r2SCAN meta-GGA gives Ca₂CeS₄ (Pbam) an energy above hull of 66 meV/atom, a cohesive energy of 5.08 eV/atom and a density of 3.36 g/cm³.

r2SCAN+rVV10 predicts that C₃H₁₆Cd₂N₂O₁₄S₃ (P-1) has an energy above hull of 69 meV/atom, a cohesive energy of 4.03 eV/atom and a density of 2.87 g/cm³.

r2SCAN+rVV10 gives molybdenum trioxide (Pc) an energy above hull of 79 meV/atom, a cohesive energy of 5.65 eV/atom and a density of 4.76 g/cm³. Experimentally, MoO3 (orthorhombic, Pnma) has a density of 4.69 g/cm³. Experimentally, MoO3 (rhombic, Pnma) has a cohesive energy of 5.5367 eV per atom (0 K).

r2SCAN+U gives KRa2Ni2F9 (R3m) an energy above hull of 12 meV/atom, a density of 6.22 g/cm³ and a formation energy with spin-orbit coupling of -3.208 eV/atom.

r2SCAN meta-GGA predicts that Ag3GaS3 (P21/c) has an energy above hull of 39 meV/atom, a cohesive energy of 3.28 eV/atom and a density of 5.64 g/cm³.

r2SCAN meta-GGA gives K₄Na₂O₁₅Si₆ (C2/c) an energy above hull of 4 meV/atom, a cohesive energy of 5.56 eV/atom and a density of 2.50 g/cm³.

r2SCAN meta-GGA gives Li₃O₄Re (P2/c) an energy above hull of 31 meV/atom, a cohesive energy of 4.98 eV/atom, a density of 6.60 g/cm³ and a formation energy with spin-orbit coupling of -2.019 eV/atom.

r2SCAN+U+rVV10 gives Br₃KNi (P6₃/mmc) an energy above hull of 19 meV/atom and a density of 4.06 g/cm³.

r2SCAN+rVV10 gives GeO (I4/m) an energy above hull of 242 meV/atom, a cohesive energy of 4.64 eV/atom and a density of 4.33 g/cm³.

r2SCAN+rVV10 gives Cs₂NpSe₄Tm (P2/m) (remark: 4f levels left out) an energy above hull of 9 meV/atom, a density of 6.32 g/cm³ and a net moment without 4f moments of 4 μB per formula unit.

r2SCAN meta-GGA predicts that CsCO2N4 (P-1) has an energy above hull of 674 meV/atom, a cohesive energy of 4.32 eV/atom and a density of 3.16 g/cm³.

r2SCAN meta-GGA predicts that CrHfO₆Pt (P4₂nm) has an energy above hull of 82 meV/atom, a cohesive energy of 5.74 eV/atom, a density of 8.76 g/cm³ and a formation energy with spin-orbit coupling of -2.136 eV/atom.

r2SCAN+rVV10 gives Ag₂FeSe₄Sn (Pmn2₁) an energy above hull of 46 meV/atom, a cohesive energy of 3.47 eV/atom, a density of 5.67 g/cm³ and a formation energy with spin-orbit coupling of -0.279 eV/atom. Experiment gives Ag2FeSe4Sn (phase not stated) a formation enthalpy of -252.4 kJ/mol (298 K, second of two phase regions, EMF of galvanic cells).

r2SCAN+rVV10 gives NOCl (P21/c) an energy above hull of 121 meV/atom, a cohesive energy of 3.06 eV/atom and a density of 1.98 g/cm³.

r2SCAN+rVV10 predicts that SnTe₄Tl₂U (P2/m) has an energy above hull of 2 meV/atom, a cohesive energy of 3.62 eV/atom and a density of 7.59 g/cm³.

r2SCAN meta-GGA gives IO₈P₂U (C2/m) an energy above hull of 4 meV/atom, a cohesive energy of 5.43 eV/atom, a density of 3.94 g/cm³ and a formation energy with spin-orbit coupling of -2.424 eV/atom.